Simulation summary

Compound & Space group & Theory & Result \\
\hline
vacancy-ordered double perovskite cesium tin(IV) iodide & - & r2SCAN+SOC & volume of the conventional unit cell 1663 Å³; number of formula units Z 4 \\
tetragonal YAu$_2$Si$_2$ & I4/mmm, no. 139 & DFT (LDA) & cell volume V (Z = 2) 177.3 Å³ \\
monoclinic cobalt tantalate (CoTa$_2$O$_6$) & C2/m, no. 12 & MACE-MPA-0 (machine-learned potential) & unit-cell volume (18 atoms) 228.2 Å³; volume per atom 12.68 Å³ \\
tetragonal Mo$_5$IrB$_4$ & P4/m, no. 83 & DFT (r2SCAN) & cell volume (Z = 1) 112.8 Å³ \\
tetragonal RbLaF$_4$ & P4/mmm, no. 123 & AM05 & unit cell volume (6 atoms) 109.8 Å³ \\
orthorhombic MoWB & Cmcm, no. 63 & DFT-PBEsol & volume of the unit cell 144.6 Å³; number of atoms in the cell 12 \\
cubic titanium(III) oxide (Ti$_2$O$_3$) & Ia-3, no. 206 & DFT (r2SCAN) & unit cell volume (Z = 16) 856.8 Å³ \\
tetragonal MgCu$_2$SiTe$_4$ & I-42m, no. 121 & DFT (LDA) & unit cell volume 425.8 Å³; number of formula units Z 2; volume per atom 26.61 Å³ \\
monoclinic Bi$_4$Se$_4$ICl$_3$ & Cm, no. 8 & r2SCAN+D3(BJ) & conventional cell volume (24 atoms) 753.2 Å³; volume per atom 31.38 Å³ \\
orthorhombic Cu$_2$HgTiSe$_2$Te$_2$ & Fmm2, no. 42 & DFT-PBEsol & unit cell volume 807.5 Å³; number of atoms in the cell 32 \\
tetragonal K$_2$VOF$_5$ & I4mm, no. 107 & DFT (r2SCAN) & unit-cell volume (Z = 2) 275.0 Å³; volume per atom 15.28 Å³ \\
double perovskite barium nickel tungstate & - & optB88-vdW & volume of the conventional unit cell (40 atoms) 530.4 Å³ \\
vacancy-ordered double perovskite Rb2SnCl6 & Fm-3m & DFT (r2SCAN) & cell volume 1055 Å³; number of formula units Z 4 \\
monoclinic ZrPtS$_2$Se$_2$ & P2/m, no. 10 & PBE+D3(BJ) & cell volume V 127.8 Å³; number of atoms in the cell 6 \\
Tl2CaTe2 & P-3m1 & r2SCAN+rVV10 & volume of the unit cell 176.0 Å³; number of formula units Z 1 \\
(CNCl)4(CCl4) & I-4 & r2SCAN+D4 & unit cell volume 794.6 Å³; number of atoms in the cell 34 \\
monoclinic ordered Sn$_{0.75}$Si$_{0.25}$O$_2$ & P2/m, no. 10 & DFT (r2SCAN) & unit cell volume 131.6 Å³; number of atoms in the cell 12 \\
cubic V$_3$PdN & Pm-3m, no. 221 & DFT (r2SCAN) & unit cell volume 61.45 Å³; number of atoms in the cell 5 \\
rhombohedral ordered GaTe$_{0.5}$Se$_{0.5}$ & R3m, no. 160 & r2SCAN+rVV10 & volume of the conventional unit cell (hexagonal axes, 12 atoms) 330.3 Å³ \\
orthorhombic Ba$_6$Mg$_2$MnThMo$_2$O$_{18}$ & Immm, no. 71 & DFT (r2SCAN) & unit-cell volume (60 atoms) 838.2 Å³; volume per atom 13.97 Å³ \\
B1 indium nitride & - & r2SCAN+SOC & cell volume 100.8 Å³; number of formula units Z 4 \\
monoclinic Sn$_2$GeSi$_2$C & Cm, no. 8 & DFT (r2SCAN) & unit cell volume 249.2 Å³; number of atoms in the cell 12; volume per atom 20.77 Å³ \\
CuAu-I ordered InGaAs2 & P-4m2 & LAK & conventional cell volume (4 atoms) 107.5 Å³ \\
cubic Ca$_2$As$_7$I & P2$_1$3, no. 198 & DFT (r2SCAN) & cell volume V 1042 Å³; number of formula units Z 4 \\